Y5Cu4Al [#123] / r2SCAN+SOC / volume of the conventional unit cell (10 atoms): 213.3 Å³ / volume per atom: 21.33 Å³
LaYNi2P2 [#164] / r2SCAN / volume of the conventional unit cell: 107.5 Å³ / number of formula units Z: 1
Sr2CrPt3As4 [#115] / r2SCAN / volume of the conventional unit cell (10 atoms): 200.4 Å³ / volume per atom: 20.04 Å³
La2Pt2O7 [#227] / PET-OMAD-S (machine-learned potential) / volume of the conventional unit cell: 1176 Å³ / number of formula units Z: 8